With r2SCAN+U, we obtain for CoGa2TiO6 in R3 (at 300 K) a lattice thermal conductivity within one 100 nm grain (a) of 4.7 W/(m K), a lattice thermal conductivity within one 100 nm grain (b) of 4.7 W/(m K) and a lattice thermal conductivity within one 100 nm grain (c) of 4.8 W/(m K). With PET-OMAD-S (machine-learned potential), we obtain for Sc4PSe3 in Pm-3m a lowest optical phonon at the zone centre (negative if imaginary) of 77.11 cm⁻¹. With r2SCAN+rVV10, we obtain for F-43m GaP(110) on P42/mnm NiF2(110), fit 2 a work of separation of 0.419 J/m², a shortest distance across of 2.06 Å and an interface dipole of -0.580 eV. With r2SCAN meta-GGA, we obtain for Sr2InVO6 in Fm-3m a formation energy of -2.69 eV/atom.